DFT results

r2SCAN meta-GGA gives CeMg2H7 (P41212) a μ_0M_s of 0.13 T. r2SCAN+U+rVV10 predicts that KMn5Br12 (C2/m, monoclinic) has a μ_0M_s of 0.55 T and a Fermi-level spin polarization of 100 %. r2SCAN meta-GGA gives TaFe4Sn (F-43m, cubic) a μ_0M_s of 1.25 T and a Fermi-level spin polarization of 1 %. r2SCAN+rVV10 predicts that Bi4VTe7 (P-3m1, trigonal) has a μ_0M_s of 0.088 T.